Within DFT (r2SCAN), Hf6MoPt [I4/mmm, tetragonal] is found to have a ρ × λ (worst axis) of 20.8 ×10⁻¹⁶ Ω m².

La3GaO [C2/m] was studied in r2SCAN+rVV10, where its ρ × λ (worst axis) equals 395 ×10⁻¹⁶ Ω m².

VCrNi6 [Amm2, orthorhombic] was studied in DFT (r2SCAN), where its ρ × λ (worst axis) equals 13.6 ×10⁻¹⁶ Ω m² and its spin polarisation of the current equals -12 %.

Within r2SCAN+rVV10, BiZr4Te3 [Pmmn, orthorhombic] is found to have a ρ × λ (worst axis) of 48.4 ×10⁻¹⁶ Ω m².

LaMg6Cu6 [Immm, orthorhombic] was studied in DFT (r2SCAN), where its ρ × λ (worst axis) equals 16.2 ×10⁻¹⁶ Ω m².

Within DFT (r2SCAN), Pd3Cu3Al2 [Pmmm, orthorhombic] is found to have a ρ × λ (worst axis) of 18.1 ×10⁻¹⁶ Ω m².

Within DFT (r2SCAN), Mn2FeRuN4 [P1, triclinic] is found to have a ρ × λ (worst axis) of 38.8 ×10⁻¹⁶ Ω m².

Within DFT (r2SCAN), Hf6NiBi2 [P-62m] is found to have a ρ × λ (worst axis) of 79.2 ×10⁻¹⁶ Ω m².

Mg3Pd7P4 [C2/m, monoclinic] was studied in DFT (r2SCAN), where its ρ × λ (worst axis) equals 27.3 ×10⁻¹⁶ Ω m².

Within DFT (r2SCAN), Rh3PdZn4 [I4/mmm] is found to have a ρ × λ (worst axis) of 14.1 ×10⁻¹⁶ Ω m².

Within DFT (r2SCAN), AgCuSn2S4 [Fmm2, orthorhombic] is found to have a ρ × λ (worst axis) of 304 ×10⁻¹⁶ Ω m².

NdPdP [P63/mmc] was studied in DFT (r2SCAN), where its ρ × λ (worst axis) equals 79.3 ×10⁻¹⁶ Ω m².

Within DFT (r2SCAN), MoPt3 [I4/mmm, tetragonal] is found to have a ρ × λ (worst axis) of 15.3 ×10⁻¹⁶ Ω m² and a spin polarisation of the current of 15 %.

MgCo2B2 [Fddd] was studied in DFT (r2SCAN), where its ρ × λ (worst axis) equals 172 ×10⁻¹⁶ Ω m².

Within DFT (r2SCAN), MnPt5 [P4/mmm, tetragonal] is found to have a ρ × λ (worst axis) of 18.4 ×10⁻¹⁶ Ω m².

LaMg2Au4In [R-3m] was studied in DFT (r2SCAN), where its ρ × λ (worst axis) equals 24.4 ×10⁻¹⁶ Ω m².

Within DFT (r2SCAN), LiAg3Cl6 [Cmmm] is found to have a ρ × λ (worst axis) of 261 ×10⁻¹⁶ Ω m².

Within DFT (r2SCAN), Sc2ZrGa3 [Cmmm, orthorhombic] is found to have a ρ × λ (worst axis) of 21.1 ×10⁻¹⁶ Ω m².

ScRhP [P-62m, hexagonal] was studied in DFT (r2SCAN), where its ρ × λ (worst axis) equals 26.4 ×10⁻¹⁶ Ω m².

PaNp2S6 [Immm, orthorhombic] was studied in DFT (r2SCAN), where its ρ × λ (worst axis) equals 237 ×10⁻¹⁶ Ω m² and its spin polarisation of the current equals 100 %.

CaNiAl3 [Pnma] was studied in DFT (r2SCAN), where its ρ × λ (worst axis) equals 31.6 ×10⁻¹⁶ Ω m².

Within DFT (r2SCAN), La3Ir2Ge7 [Cmmm, orthorhombic] is found to have a ρ × λ (worst axis) of 40.7 ×10⁻¹⁶ Ω m².

Sr3Ag3Sn [C2/m, monoclinic] was studied in DFT (r2SCAN), where its ρ × λ (worst axis) equals 110 ×10⁻¹⁶ Ω m².

Within DFT (r2SCAN), Ca2PdZn [P4/mmm, tetragonal] is found to have a ρ × λ (worst axis) of 13.5 ×10⁻¹⁶ Ω m².

LaRuAl4 [Pmma] was studied in DFT (r2SCAN), where its ρ × λ (worst axis) equals 24.4 ×10⁻¹⁶ Ω m².

Ti3CoBe8 [R3m, rhombohedral] was studied in DFT (r2SCAN), where its ρ × λ (worst axis) equals 435 ×10⁻¹⁶ Ω m² and its spin polarisation of the current equals -60 %.

Sc2CSe [R-3m, rhombohedral] was studied in DFT (r2SCAN), where its ρ × λ (worst axis) equals 181 ×10⁻¹⁶ Ω m².

LaFe2Al5 [Immm, orthorhombic] was studied in DFT (r2SCAN), where its ρ × λ (worst axis) equals 39.9 ×10⁻¹⁶ Ω m².

Pd2Si [P4/nmm, tetragonal] was studied in DFT (r2SCAN), where its ρ × λ (worst axis) equals 35.7 ×10⁻¹⁶ Ω m².

BaMg2PdAl [P4/mmm] was studied in DFT (r2SCAN), where its ρ × λ (worst axis) equals 42.5 ×10⁻¹⁶ Ω m² and its spin polarisation of the current equals 32 %.

Within r2SCAN+rVV10, In2SnSb3 [Cc, monoclinic] is found to have a ρ × λ (worst axis) of 90.2 ×10⁻¹⁶ Ω m².

Within DFT (r2SCAN), CaZn5Ga2 [Immm, orthorhombic] is found to have a ρ × λ (worst axis) of 17.1 ×10⁻¹⁶ Ω m².